Computed values

CuInHf2O6 (P4/mmm) | SevenNet-l3i5 (machine-learned potential) | unit cell volume (Z = 1): 135.4 Å³ | volume per atom: 13.54 Å³
Ti₃Nb₃Pt₂ (R32) | PET-OMat-S (machine-learned potential) | unit cell volume (hexagonal axes, 24 atoms): 402.3 Å³ | volume per atom: 16.76 Å³
K2MgF4 (I4/mmm) | PBE | unit cell volume: 216.8 Å³ | number of atoms in the cell: 14 | volume per atom: 15.48 Å³
Ca6SnPbNF (F-43m) | LDA | unit cell volume: 880.1 Å³ | number of atoms in the cell: 40
Sc₄Ti₃O₁₂ (P1) | r²SCAN | unit cell volume: 203.1 Å³ | number of formula units Z: 1
ZrNbZn₆ (Amm2) | PBEsol | unit cell volume (48 atoms): 733.6 Å³
InFeIr₂ (Fm3̄m) | PBEsol | unit cell volume (Z = 4): 238.6 Å³
Zr₃AlC₂ MAX phase (P6₃/mmc) | PET-OMAD-S (machine-learned potential) | unit cell volume: 187.4 Å³ | number of formula units Z: 2